formula, space group, system, method, result
Ti2Ta2C3, P-1, "Sc substituting for Ta, 1 in 8", HSE06 hybrid DFT, electronic density of states near the Fermi level (within about 0.4 eV) 0.222 states/eV per atom
Cl3InNa, R3, -, "strained cells' levels (r²SCAN, without spin-orbit coupling)", conduction-band deformation potential 1.1 eV
AtCs3O6Rb2, C2/m, -, r2SCAN meta-GGA, effective mass of holes in the [101] direction 2.9 mₑ; effective mass of holes in the [10−1] direction 11 mₑ; mh* (∥ b) 35 mₑ
I6In2NaU, R3, -, r²SCAN+U, U magnetic moment 2.86 Bohr magnetons